Computed values

When LaRu3Ga2 in P6/mmm is calculated with r2SCAN + spin-orbit coupling, the spin magnetization μ₀M is 0.26 T. When NbCo2Ni in R-3m is calculated with r2SCAN + spin-orbit coupling, the spin magnetization μ₀M is 0.24 T. We ran r2SCAN + spin-orbit coupling on K3GdAs2S8 in C2/c and found that its spin magnetization μ₀M is 0.22 T. We ran r2SCAN + spin-orbit coupling on Mg6Co2In in Immm and found that its spin magnetization μ₀M is 0.17 T. We ran r2SCAN + spin-orbit coupling on Ti2MnFe in Fm-3m and found that its spin magnetization μ₀M is 0.37 T. We ran r2SCAN + spin-orbit coupling on TiFeCo6 in P4/mmm and found that its spin magnetization μ₀M is 1.44 T.